First-principles data

According to r²SCAN, a (110) slab of Pd$_4$B (space group C2/c) (top layer Pd, then Pd, Pd and B) has a surface formation energy of 1.61 J m⁻². At the r²SCAN level, the (221) surface of A15 Mo3Ge (space group Pm-3n) shows a surface formation energy of 2.76 J m⁻². At the GGA-PBEsol level, the (010) surface of MnFe5Co2 (space group Cmm2) (9.9 Å film) (remark: doubtful) shows a surface formation energy of 2.75 J m⁻². At the r2SCAN+rVV10 level, the (111) surface of PdSiTe2 (space group I-42d) shows a surface formation energy of 0.29 J m⁻². At the r2SCAN+rVV10 level, a (001) slab of Sr$_2$Sb (space group I4/mmm) shows a surface formation energy of 0.56 J m⁻². According to r²SCAN, a (118) slab of Ti$_4$ZnSi$_7$ (space group I$\bar{4}$m2) has a surface formation energy of 1.72 J m⁻². According to r²SCAN, a (010) slab of double perovskite LiLa$_2$SbO$_6$ (top layer O, then O and La) has a surface formation energy of 1.25 J m⁻². At the r²SCAN level, a (110) slab of KErW$_2$O$_8$ (space group C2/c) (top layer O, then 2 O) shows a surface formation energy of 0.73 J m⁻². According to r²SCAN, the (20-1) surface of Ta18CdGe11 (space group C2) has a surface formation energy of 1.71 J m⁻². At the r²SCAN level, a (010) slab of Ag$_2$HgGeTe$_2$S$_2$ (space group P1) shows a surface formation energy of 0.25 J m⁻². According to r²SCAN, the (11-2) surface of K4AgTeS2 (space group C2) has a surface formation energy of 0.22 J m⁻². At the r²SCAN level, a (11$\bar{2}$) slab of Hf$_2$BeSi (space group P2$_1$/m) shows a surface formation energy of 2.16 J m⁻².